Simulation summary

compound & case & method & remark & segregation energy (from the interior of Si) [eV] & segregation energy (from the interior of WSi2) [eV] & partition energy (inside WSi2 less inside Si) [eV] & shift of the electron barrier (doped less clean) [eV] \\
\hline
Sn_Si at the WSi2(110)/Si(001) interface & sheet concentration of 1.12×10¹⁴ atoms/cm² & HSE06 & an idealized interface; the same calculation in r2SCAN failed its lab check & -0.49 & -2.20 & 1.71 & -0.04 \\